Task: estimate the r2SCAN+rVV10 result for Fe(110)/β-silicon nitride-structured Si<sub>3</sub>N<sub>4</sub>(0001) (remark: this method failed its lab check).
Answer: work of separation 2.81 J/m², work of adhesion (at most twice the metal's surface energy) 2.81 J/m² and contact angle 91 degrees

Q: What does r2SCAN+rVV10 give for a film of Fm-3m Ar(100) on Pnna GeAsSe(001)?
A: The work of separation is 0.14 J/m², the shortest distance across is 3.83 Å and the interface dipole is -0.09 eV.

Task: estimate the r2SCAN+rVV10 result for a film of R-3m CuInO<sub>2</sub>(01-12) on P4<sub>2</sub>/mnm SnO<sub>2</sub>(100).
Answer: work of separation 1.55 J/m², shortest distance across 1.86 Å and interface dipole -1.63 eV

Task: estimate the r2SCAN+rVV10 result for TiAl(101) on Ti2N(101) (anti-rutile structure).
Answer: work of separation 3.14 J/m², work of adhesion (at most twice the metal's surface energy) 3.14 J/m², contact angle 58 degrees and spacing 1.99 Å

Task: estimate the r2SCAN+rVV10 result for Al(111)/Ta<sub>2</sub>O<sub>5</sub>(100) (remark: this method failed its lab check).
Answer: work of separation 0.85 J/m², work of adhesion (at most twice the metal's surface energy) 0.85 J/m² and contact angle 100 degrees

Task: estimate the r2SCAN+rVV10 result for a film of P-6m2 WN(10-10) on P2<sub>1</sub>/c Ba<sub>3</sub>P<sub>14</sub>(011) (remark: this method failed a lab check: work of separation).
Answer: work of separation 0.45 J/m²

Q: What does r2SCAN+rVV10 give for Ibam SiS2(100) on P63mc BeO(0001)A?
A: The work of separation is 0.683 J/m², the shortest distance across is 1.66 Å and the interface dipole is 0.646 eV.

Q: What does r2SCAN+rVV10 give for a film of Pm-3m Ti<sub>3</sub>AlN(110) on R-3m RbErS<sub>2</sub>(10-14) (remark: this method failed a lab check: work of separation)?
A: The work of separation is 1.81 J/m².

Task: estimate the r2SCAN+rVV10 result for a film of Fm-3m Au(111) on I4/mcm Co<sub>2</sub>B(101).
Answer: work of separation 2.81 J/m², shortest distance across 2.27 Å and contact potential 0.918 eV

Q: What does r2SCAN+rVV10 give for a film of Pm-3m BaSnO<sub>3</sub>(110) on I-42d CuGaTe<sub>2</sub>(110)?
A: The work of separation is 1.18 J/m², the shortest distance across is 1.88 Å and the interface dipole is -0.211 eV.

Task: estimate the r2SCAN+rVV10 result for a film of C2/c Ta<sub>2</sub>O<sub>5</sub>(110) on F-43m GaN(110).
Answer: work of separation 1.40 J/m², shortest distance across 1.94 Å and interface dipole -0.38 eV

Task: estimate the r2SCAN+rVV10 result for a film of Fm-3m RbF(100) on Fm-3m BaO(100), fit 2.
Answer: work of separation 0.254 J/m², shortest distance across 3.18 Å and interface dipole -0.527 eV